| compound | method | remark | result |
|---|---|---|---|
| Li (110) coating on Sr-terminated SrZrO3 (101) | r2SCAN+rVV10 with HSE06 band edges | - | electron barrier 1.20 eV |
| VB2 on Si(001) | r2SCAN with HSE06 band edges | this method failed its lab check | electron barrier 0.50 eV; hole barrier 0.62 eV |
| PdSn3 on SiGe(110) | r2SCAN with HSE06 band edges | this method failed its lab check | electron barrier 0.79 eV; hole barrier 0.24 eV |
| ZrZn2/ZnO (10-10) | r2SCAN with HSE06 band edges | this method failed its lab check | electron barrier -0.41 eV; hole barrier 2.91 eV |
| ScRh3/4H-SiC (0001) | r2SCAN with HSE06 band edges | this method failed its lab check | electron barrier 1.38 eV; hole barrier 1.75 eV |
| film of a-Sc0.7Y0.3O1.5 on GaN | r2SCAN with hybrid band edges | a learned potential made the glass; this method failed a lab check: barrier for electrons | electron barrier 1.578 eV |
| Pt(001) on Li2SiO3(100) (lithium metasilicate structure) | r2SCAN+rVV10 with HSE06 band edges | - | electron barrier 3.83 eV |
| Pm-3m NbRh3(100) on Im-3 IrAs3(100) | r2SCAN+rVV10 with HSE06 band edges | this method failed a lab check: a barrier's change between two metals on one substrate | electron barrier 1.02 eV; hole barrier -0.29 eV |
| TiRh3/Ge (110) | r2SCAN with HSE06 band edges | this method failed its lab check | electron barrier 0.58 eV; hole barrier 0.07 eV |
| hexagonal Ti (0001) on a GaSe (0001) (P63/mmc) substrate, fit 2 | r2SCAN+rVV10 with HSE06 band edges | this method failed a lab check: a barrier's change between two metals on one substrate | electron barrier 1.40 eV; hole barrier 0.390 eV |
| CuPd (110) coating on BaO-terminated BaZrO3 (001) | r2SCAN+rVV10 with HSE06 band edges | - | electron barrier 2.13 eV |
| LaZn/SiGe (110) | r2SCAN with HSE06 band edges | this method failed its lab check | electron barrier 0.68 eV; hole barrier 0.35 eV |
| orthorhombic SrSn (010) on a cubic Cu3TaSe4 (110) substrate | r2SCAN+rVV10 with HSE06 band edges | this method failed a lab check: a barrier's change between two metals on one substrate | electron barrier 0.402 eV; hole barrier 1.99 eV |
| TiZn3/Si (111) | r2SCAN with HSE06 band edges | this method failed its lab check | electron barrier 0.49 eV; hole barrier 0.63 eV |
| Ti(0001) on KMgF3(110) (cubic perovskite structure) | r2SCAN+rVV10 with HSE06 band edges | - | electron barrier 2.57 eV |
| Ti3SiC2 on Si(111) | r2SCAN with HSE06 band edges | this method failed a lab check: a barrier's change between two nitrides or other such compounds on Si or Ge | electron barrier 0.487 eV; hole barrier 0.632 eV |
| Cr (110) coating on TeO2 (101) | r2SCAN+rVV10 with HSE06 band edges | the interface didn't stay intact | electron barrier 2.01 eV |
| P-3m1 Sb2Te(0001) on F-43m SiC(110) | r2SCAN+rVV10 with HSE06 band edges | this method failed a lab check: a barrier's change between two metals on one substrate | electron barrier 0.40 eV; hole barrier 1.82 eV |
| monolayer SnO on VTe2 | r2SCAN+rVV10 with HSE06 band edges | this method failed a lab check: a barrier's change between two contacts, against spectra | electron barrier 2.51 eV; hole barrier 1.48 eV |
| cubic Nb (110) on an orthorhombic LaInO3 (100) substrate | r2SCAN+rVV10 with HSE06 band edges | this method failed a lab check: a barrier's change between two metals on one substrate | electron barrier 0.20 eV; hole barrier 4.15 eV |
| cubic Cu (100) on an orthorhombic ZnGeN2 (010) substrate | r2SCAN+rVV10 with HSE06 band edges | this method failed a lab check: a barrier's change between two metals on one substrate | electron barrier 1.25 eV; hole barrier 2.02 eV |
| cubic Cu (110) on a cubic Y3Al5O12 (110) substrate | r2SCAN+rVV10 with HSE06 band edges | this method failed a lab check: a barrier's change between two metals on one substrate | electron barrier 2.26 eV; hole barrier 3.99 eV |
| CoAl/Si (110) | r2SCAN with HSE06 band edges | this method failed its lab check | electron barrier 0.68 eV; hole barrier 0.44 eV |
| Fm-3m ZrN(100) on P21/c HfO2(11-1) | r2SCAN+rVV10 with HSE06 band edges | this method failed a lab check: a barrier's change between two metals on one substrate | electron barrier 0.70 eV; hole barrier 4.96 eV |